First-principles data

r2SCAN+rVV10 gives MgCdInCl5 [C2/c] a unit-cell volume (Z = 4) of 847.4 Å³.

BEEF-vdW predicts that orthorhombic In5Sn [Cmmm] has a unit-cell volume of 345.2 Å³ and a number of formula units Z of 2.

GGA-PBE predicts that monoclinic SnSiGe [Cm] has a unit-cell volume of 315.7 Å³ and a number of formula units Z of 4.

HSE06 gives orthorhombic MgSn2O5 [Cmc21] a unit-cell volume (Z = 4) of 413.8 Å³.

r²SCAN predicts that orthorhombic BaTl2Te4 [Cccm] has a unit-cell volume of 1111 Å³, a number of atoms in the cell of 28 and a volume per atom of 39.69 Å³.

r2SCAN+rVV10 gives monoclinic Cs2Tl2Te2Se [C2/m] a unit-cell volume (14 atoms) of 595.3 Å³.

LDA predicts that tetragonal SrAu2Zn2 [P4/nmm] (remark: doubtful: it relaxed to a cell whose proportions differ from the given one's by over 8%) has a unit-cell volume of 201.3 Å³ and a number of formula units Z of 2.

GGA-PBEsol gives tetragonal ordered Na0.8Li0.2F [I4/mmm] a unit-cell volume (20 atoms) of 235.6 Å³.

BEEF-vdW gives hexagonal MnIn2Al6 [P-62c] a unit-cell volume (Z = 2) of 330.7 Å³ and a volume per atom of 18.37 Å³.

r²SCAN gives hexagonal Sr2Mn12P7 [P-6] a unit-cell volume of 318.6 Å³ and a number of atoms in the cell of 21.

LDA gives Na6Si2O7 [P1] a unit-cell volume (Z = 1) of 183.2 Å³ and a volume per atom of 12.21 Å³.

GGA-PBE predicts that In8SbPAs6 [Cm] has a unit-cell volume of 961.1 Å³ and a number of formula units Z of 2.

PET-MAD-S 1.6 (machine-learned potential) predicts that hexagonal Zr4TlCdC2 [P-6m2] has a unit-cell volume of 147.9 Å³ and a number of atoms in the cell of 8.

r²SCAN gives monoclinic NdFeC2 [Cc] a unit-cell volume (16 atoms) of 213.1 Å³.

MACE-MPA-0 (machine-learned potential) predicts that monoclinic KAgTl2O2 [Cm] has a unit-cell volume of 283.7 Å³, a number of atoms in the cell of 12 and a volume per atom of 23.64 Å³.

revTPSS gives hexagonal Fe2(SeO3)3 [P63/m] a unit-cell volume (28 atoms) of 411.9 Å³.

GFN1-xTB (tight binding) predicts that tetragonal ordered Ga0.8Al0.2As [I-4] has a unit-cell volume of 470.6 Å³, a number of atoms in the cell of 20 and a volume per atom of 23.53 Å³.

r2SCAN+rVV10 gives cubic Rb2Sn2S3 [I213] a unit-cell volume (Z = 4) of 983.9 Å³.

r²SCAN predicts that rhombohedral Hf3Be3C5 [R3m] has a unit-cell volume (hexagonal axes) of 348.2 Å³ and a number of formula units Z of 3.

PET-OMat-S+D3(BJ) (machine-learned potential) gives HgSe [P63mc] a unit-cell volume (12 atoms) of 354.5 Å³.

r²SCAN predicts that tetragonal LaNiCN [P4/nmm] has a unit-cell volume (Z = 2) of 100.1 Å³ and a volume per atom of 12.51 Å³.

SevenNet-l3i5 (machine-learned potential) predicts that orthorhombic BaCuAs2 [Cmcm] has a unit-cell volume (16 atoms) of 377.4 Å³.

r²SCAN gives triclinic RuP3 [P-1] a unit-cell volume of 244.8 Å³, a number of formula units Z of 4 and a volume per atom of 15.30 Å³.

HSE06 gives trigonal Mg3Cd3Se2Te4 [P3m1] a unit-cell volume (Z = 1) of 384.2 Å³.